Simulation summary

GaAl2N3 in I4/mmm, +1% uniaxial strain along [100] by DFT-PBEsol -> lowest zone-centre optic mode frequency (negative when imaginary) 199.6 cm⁻¹, orientation-averaged phonon thermal conductivity at 300 K 24.99 W/(m·K), κph(300 K) perpendicular to the c axis 28.53 W/(m·K), mean phonon thermal conductivity κph at 300 K, excluding phonon-isotope scattering 25.13 W/(m·K)
LiGaCl₄ in #14 by r2SCAN+D4 -> cell volume per atom 23.8 Å³/atom
GaP, doped with 10^16.9 cm⁻³ Zn, grown at 1000 °C with anion share 0.6 by VASP (PBEsol with hybrid band edges) -> log10 hole carrier concentration (cm-3) 16.88, log10 of the compensating charge density in cm⁻³ 14.39, log₁₀ of the solute saturation concentration in cm⁻³ 19.86, supersaturation Δμ -1.34 eV
ThFeP₂ in #129 by DFT (r2SCAN) -> density 8.03 g/cm^3, decomposition energy (negative if stable) 138 meV atom⁻¹, cohesive energy Ec 5.31 eV per atom, electronic density of states at the Fermi level N(EF) 0.68 per eV per atom